As measured, Be4Si2O7(OH)2 (Cmc21) has a density of 2.61 g/cm³ (bertrandite, calculated from X-ray cell) and a bulk modulus of 70 GPa (bertrandite, single crystal, isothermal, static compression). At the r²SCAN level, Be4Si2O7(OH)2 [Cmc21] shows a shear modulus of 79.2 GPa, a Young's modulus of 176 GPa, a Poisson ratio of 0.11, a density of 2.62 g/cm³, a hydrostatic bulk modulus of 72.9 GPa and a universal anisotropy index of 0.38.

According to r²SCAN, hollandite-type BaRu6O12 has a shear modulus of 51.7 GPa and a Young's modulus of 139 GPa.

According to r²SCAN, Al3 Co1 Cu1 Hf3 Ir1 [P-6, no. 174] has a shear modulus of 86.3 GPa, a Young's modulus of 219 GPa, a Poisson ratio of 0.27, a density of 10.7 g/cm³, a hydrostatic bulk modulus of 158 GPa and a universal anisotropy index of 0.94.

Experimentally, Cr3S4 (C2/m) has a density of 4.11 g/cm³ (brezinaite). At the r²SCAN level, brezinaite (Cr3S4) [C2/m] shows a shear modulus of 44.3 GPa, a Young's modulus of 111 GPa, a Poisson ratio of 0.26, a density of 4.03 g/cm³, a hydrostatic bulk modulus of 75.0 GPa and a universal anisotropy index of 0.97.

According to r²SCAN, MnFeAl12 [Amm2] has a shear modulus of 70.6 GPa, a Young's modulus of 173 GPa, a Poisson ratio of 0.22, a density of 3.47 g/cm³, a hydrostatic bulk modulus of 104 GPa and a universal anisotropy index of 0.33.

According to r²SCAN, Mg1 Ni1 Rh1 Sn1 [F-43m, no. 216] has a shear modulus of 28.0 GPa, a Young's modulus of 78.9 GPa, a Poisson ratio of 0.41, a density of 8.41 g/cm³, a hydrostatic bulk modulus of 146 GPa and a universal anisotropy index of 64.

According to r²SCAN, LaYbO3 perovskite has a shear modulus of 68.9 GPa, a Young's modulus of 179 GPa, a Poisson ratio of 0.30, a density of 8.10 g/cm³, a hydrostatic bulk modulus of 150 GPa and a universal anisotropy index of 0.07.

Measurements on BaCl2·2H2O (P21/c) find a density of 3.097 g/cm³ (listed as specific gravity). According to r²SCAN, BaCl2·2H2O [P2_1/c, no. 14] has a shear modulus of 12.3 GPa, a Young's modulus of 32.6 GPa, a Poisson ratio of 0.33, a density of 3.11 g/cm³, a hydrostatic bulk modulus of 31.2 GPa and a universal anisotropy index of 0.75.

At the r²SCAN level, Au3 In1 Pd4 [I4/mmm, no. 139] shows a shear modulus of 43.1 GPa, a Young's modulus of 119 GPa, a Poisson ratio of 0.38, a density of 14.3 g/cm³, a hydrostatic bulk modulus of 160 GPa and a universal anisotropy index of 3.3.

At the r²SCAN level, Ge1 S4 Zn2 [I-4, no. 82] shows a shear modulus of 31 GPa and a Young's modulus of 77 GPa.

According to r²SCAN, In3 Ir2 Mg3 Pd1 [P-62m, no. 189] has a shear modulus of 43.0 GPa, a Young's modulus of 114 GPa, a Poisson ratio of 0.33, a density of 9.33 g/cm³, a hydrostatic bulk modulus of 106 GPa and a universal anisotropy index of 0.13.

At the r²SCAN level, ordered Hf0.5Zr1.5Sb [P-4m2, no. 115] shows a shear modulus of 31.9 GPa, a Young's modulus of 87.7 GPa, a Poisson ratio of 0.37, a density of 8.57 g/cm³, a hydrostatic bulk modulus of 117 GPa and a universal anisotropy index of 3.7.